Computed values

r2SCAN+rVV10 run on Ac5Pu2S12 in C2/m finished: minimum Pu–S interatomic distance = 2.59 Å, minimum Ac–S interatomic distance = 2.93 Å
r2SCAN with HSE06 band edges run on triclinic La4Bi2O9 in No. 1, oxygen vacancy (V_O), 1a site at (0.17, 0.6, 0.58) finished: unpaired electron count at charge +2 = 0.00, unpaired electron count at charge +1 = 1, unpaired electron count at charge 0 = 0.00, unpaired electron count at charge -2 = 0.00
r2SCAN meta-GGA run on Nb9O21(PO4) in C2, (10-1) surface finished: surface energy σ = 0.98 J m-2
r2SCAN+rVV10 run on Ag2HgSnSe2S2 in C2 finished: relative change in cell parameter a (%) for a relative volume change of 1% = 0.37, percentage b-axis strain at 1% volumetric strain = 0.46, Δc/c0 in percent at a ΔV/V0 of 1% = 0.17
MACE-MPA-0 (machine-learned potential) run on BaSr3Mg2As4 in Cm finished: volume per atom = 30.1 A^3/atom
MS-PBEl run on tetragonal Ru2Ir9Ni in No. 123, neutral nickel antisite on the ruthenium site (Ni_Ru), vs. pure elements, 48 atoms/cell (remark: doubtful: it includes the strain energy of another functional's geometry) finished: defect formation enthalpy ΔHf = 0.61 eV
r2SCAN+rVV10 run on monoclinic Hf2CO2 in No. 11 finished: volume per atom = 11.8 A^3/atom
r2SCAN meta-GGA run on monoclinic TaPd2Ge3 in No. 11 finished: magnetic moment = 0.00 μB/atom
PET-OMat-S (machine-learned potential) run on Sn3Ge2Si3 in Cm finished: bulk modulus B0 = 53 GPa
r2SCAN+rVV10 run on tetragonal AgCuHgSiS4 in No. 82 finished: volume per atom = 20.4 A^3/atom
r2SCAN meta-GGA run on tetragonal YMo2Al4 in No. 139 finished: stiffness coefficient c11 = 253 GPa, stiffness coefficient c12 = 102 GPa, stiffness coefficient c13 = 58.8 GPa, stiffness coefficient c33 = 321 GPa, stiffness coefficient c44 = 79.6 GPa, stiffness coefficient c66 = 114 GPa
rVV10+SOC run on tetragonal NpOI in No. 129, free-standing 2D crystal, 3L finished: largest on-site spin moment = 3.605 μB, maximum absolute m_orb over all atomic sites = 2.897 μB
r2SCAN meta-GGA run on hexagonal ThRhGa in No. 189 finished: density of states at the Fermi energy = 0.59 per eV per atom
r2SCAN+rVV10 run on cubic magnesium aluminate (110)/cubic zinc selenide (110) junction finished: work of separation per unit area = 0.995 J m-2, minimum atom–atom distance between film and substrate = 1.97 Å, interfacial dipole shift = -0.957 eV
HSE06 hybrid DFT run on orthorhombic Ca3SnTe4 in No. 63 finished: computed VBM–CBM gap = 0.64 eV
r2SCAN meta-GGA run on monoclinic strontium metavanadate in No. 12 finished: stiffness coefficient c11 = 25.9 GPa, stiffness coefficient c12 = 4.8 GPa, stiffness coefficient c13 = 19.7 GPa, stiffness coefficient c22 = 155 GPa, stiffness coefficient c23 = 30.9 GPa, stiffness coefficient c33 = 57.1 GPa
PET-OMat-S (machine-learned potential) run on orthorhombic TaIr in No. 62 finished: bulk modulus B0 = 246 GPa
r2SCAN meta-GGA run on K2BiMoO4(PO4) in Ibca finished: static relative permittivity = 14.5
DFT (PBEsol) run on monoclinic Mo4Pd5Pt3 in No. 5 finished: N(E) within ~0.4 eV of EF = 0.627 states/eV per atom
r2SCAN+U run on rhombohedral Ba4NiRe2O12 in No. 166 finished: absolute local spin moment on Ni including SOC = 1.73 μB, net spin moment with SOC = 2.00 μB per formula unit
r2SCAN+rVV10 run on K3Sm2ErTe6 in C2/m finished: volume per atom = 35.4 A^3/atom
r2SCAN+rVV10 run on Ge0.34Sb0.12Te0.54 glass (remark: a learned potential made the glass) finished: mean Born effective charge of germanium = 2.04 e, mean Born effective charge of antimony = 2.86 e, mean Born effective charge of tellurium = -2.05 e
r2SCAN+rVV10, against HSE06's band edges run on orthorhombic PNF2 in No. 36, carbon-for-nitrogen substitution (C_N) finished: position of the defect's donor level below E_CBM = 6.94 eV, acceptor CTL w.r.t. VBM = 3.53 eV, trap depth of the deepest defect level, relative to the nearest band edge = 3.53 eV, peak emission energy Eem of the defect = 2.95 eV, classical carrier capture barrier ΔEb = 1.84 eV
r2SCAN+U run on FeTi5(PO4)6 in P1 finished: K/μ = 3.73, longitudinal elastic wave velocity (vl) = 7.41 km/s, speed of sound (transverse waves) = 3.29 km/s, average sound velocity = 3.71 km/s, Debye temperature (ΘD) = 479 K, minimum lattice thermal conductivity = 1.5 W/(m K)
r2SCAN meta-GGA run on monoclinic SrSc2Si3O10 in No. 11, evaluated at temperature T = 300 K finished: lattice thermal conductivity κL in the a direction = 5.9 W/(m K), b-axis lattice thermal conductivity = 4.4 W/(m K), κL,c = 5.7 W/(m K)
r2SCAN+rVV10 run on orthorhombic K3Sn5Cl3F10 in No. 63 finished: E_exfol = 17.2 meV/Å^2, E_exfoliation = 36 meV atom⁻¹, ionisation energy of the monolayer = 5.67 eV
optB88-vdW run on rhombohedral TiV2C2 in No. 166 (remark: doubtful: it includes the strain energy of another functional's geometry) finished: E_form = -0.71 eV per atom
r2SCAN meta-GGA run on hexagonal MgIr6P4 in No. 187 finished: density of states at the Fermi energy = 0.43 per eV per atom
DFT (PBEsol) run on tetragonal ScYPt2 in No. 123 finished: lowest optical phonon frequency at Γ (imaginary shown as negative) = 69.17 cm-1, basal-plane resistivity due to electron-phonon scattering at 300 K = 15.51 uOhm cm, e-ph resistivity at 300 K (I ∥ c) = 18.15 uOhm cm, total EPC strength λ = 0.564, electron MFP at 300 K = 5.923 nm
HSE06 hybrid DFT run on hexagonal Sc3Ir2Ag3 in No. 189 finished: volume per atom = 18.5 A^3/atom
r2SCAN meta-GGA run on tetragonal MnNi2 in No. 141 finished: average Bader charge of Mn = 0.61 e, average Bader charge of Ni = -0.30 e
r2SCAN+rVV10 run on hexagonal LiPd (10-11)/hexagonal thulium (10-11) junction finished: work of separation per unit area = 2.82 J m-2, minimum atom–atom distance between film and substrate = 2.67 Å, work function difference (film minus the substrate) = 0.36 eV